First-principles data

TiCuSi2 in #129; r2SCAN meta-GGA; average Bader volume of Ti: 9.9 Å³; average Bader volume of Cu: 12.1 Å³; average Bader volume of Si: 16.2 Å³
CrGeAsO in Pmc21; r2SCAN meta-GGA; average Bader volume of Cr: 12.6 Å³; average Bader volume of Ge: 16.2 Å³; average Bader volume of As: 23.8 Å³; average Bader volume of O: 13.9 Å³
La2Pt4Al5 in #69; r2SCAN meta-GGA; average Bader volume of La: 21.7 Å³; average Bader volume of Pt: 30.7 Å³; average Bader volume of Al: 9.5 Å³
Y2Au3Si2 in #12; r2SCAN meta-GGA; average Bader volume of Y: 15.2 Å³; average Bader volume of Au: 23.2 Å³; average Bader volume of Si: 17.5 Å³